r²SCAN+U predicts that CuNi2O3 (Ama2) has a largest altermagnetic splitting of 0.46 eV, a mean altermagnetic splitting of 0.089 eV and a lead of the best altermagnetic order over the best other of 0.9 meV per magnetic atom.